DFT results

Q: What does diffusion Monte Carlo on cohesion (with LDA's fixed nodes) give for SrAlIO6 (P-31c)?
A: The DMC cohesive energy is 4.51 eV/atom.

Task: estimate the diffusion Monte Carlo on cohesion (with LDA's fixed nodes) result for rhombohedral Cs2BaI4 (R-3).
Answer: DMC cohesive energy 3.21 eV/atom